Computed values

formula & symmetry & method & r2SCAN gap with SOC [eV] \\
\hline
CaMgSe2 & P4/mmm & r2SCAN + spin-orbit coupling & 1.83 \\
C$_{13}$H$_{14}$AgClN$_2$O$_4$S$_2$ & P-1 & r2SCAN + spin-orbit coupling & 2.69 \\
FrAg$_3$S$_2$ & P-3m1 & r2SCAN + spin-orbit coupling & 2.29 \\
Ba$_2$BiSbO$_6$ & C2/m & r2SCAN + spin-orbit coupling & 2.02 \\
YAlSe$_3$ & Cmc2$_1$ & r2SCAN + spin-orbit coupling & 2.14 \\
K$_6$BrCl$_5$ & C2/m & r2SCAN + spin-orbit coupling & 5.56 \\
Sn4GeS6 & Cc & r2SCAN + spin-orbit coupling & 1.30 \\
C$_{30}$H$_{22}$N$_2$ & P-1 & r2SCAN + spin-orbit coupling & 2.28 \\